Calculated properties

- tetragonal CuSn<sub>2</sub>Cd<sub>3</sub>O<sub>6</sub> in P4mm, no. 99: DFT-LDA volume of the unit cell (Z = 1) 174.4 Å³
- beta-B2O3 in Cmc21: r²SCAN+rVV10 volume of the unit cell 147.6 Å³, number of formula units Z 4
- hexagonal Pd<sub>2</sub>Ni<sub>7</sub> in P-62m, no. 189: HSE06 hybrid DFT (remark: doubtful: the cell isn't fully relaxed) volume of the unit cell (9 atoms) 115.3 Å³, volume per atom 12.81 Å³
- tetragonal CuPd<sub>2</sub>Zr in I4/mmm, no. 139: DFT-LDA volume of the unit cell (Z = 2) 117.9 Å³
- orthorhombic InFeMgO<sub>4</sub> in Imma, no. 74: r²SCAN+U volume of the unit cell (28 atoms) 323.4 Å³
- Au5SiP in P4/mmm: DFT-LDA volume of the unit cell 119.7 Å³, number of formula units Z 1
- orthorhombic Mg<sub>2</sub>PbS<sub>2</sub>Se in Cmc2<sub>1</sub>, no. 36: HSE06 hybrid DFT volume of the unit cell (Z = 4) 649.0 Å³
- tetragonal Al<sub>5</sub>N<sub>3</sub>As<sub>2</sub> in I-4m2, no. 119: SevenNet-0 (machine-learned potential) (remark: doubtful: it relaxed to a cell whose proportions differ from the given one's by over 8%) volume of the unit cell (Z = 2) 294.0 Å³, volume per atom 14.70 Å³
- monoclinic La<sub>6</sub>As<sub>2</sub>SbBi<sub>3</sub> in C2/m, no. 12: r2SCAN meta-GGA volume of the unit cell 818.4 Å³, number of formula units Z 2
- Mg2VO3 in C2/m: r²SCAN+U volume of the unit cell (Z = 4) 229.4 Å³
- MgZrCo in Cmcm: optB88-vdW volume of the unit cell (Z = 4) 220.9 Å³
- cubic BiAlNb<sub>6</sub> in Pm-3, no. 200: DFT (PBEsol) volume of the unit cell 143.4 Å³, number of atoms in the cell 8, volume per atom 17.93 Å³